First-principles data

Hg5Mg2S7 in R3m by DFT-PBEsol → unit cell volume (hexagonal axes) 1030 Å³, number of formula units Z 3
ZrTaV2Ge2 in P4mm by PET-OMat-S (machine-learned potential) → unit cell volume 97.08 Å³, number of atoms in the cell 6, volume per atom 16.18 Å³
Ge3Si2Sn in Cmc2_1 by PET-OMat-S (machine-learned potential) → volume of the conventional unit cell (Z = 4) 581.2 Å³
O2SnZn in P4mm by SevenNet-0+D3(BJ) (machine-learned potential) (remark: doubtful: it relaxed to a cell whose proportions differ from the given one's by over 8%) → conventional cell volume 60.58 Å³, number of formula units Z 1
K2Mg5Sn3 in I4/mmm by PET-OMAD-S (machine-learned potential) → unit cell volume (Z = 2) 568.1 Å³
ilmenite-type ZnGeO3 in R-3 by DFT-PBE → conventional cell volume (hexagonal axes) 310.4 Å³, number of atoms in the cell 30, volume per atom 10.35 Å³
GeLa4PS2 in P2/m by r2SCAN+rVV10 → volume of the conventional unit cell (Z = 1) 218.8 Å³, volume per atom 27.35 Å³
AlCoCu4F24Sc2 in P2/m by r2SCAN+U → unit cell volume 525.1 Å³, number of atoms in the cell 32, volume per atom 16.41 Å³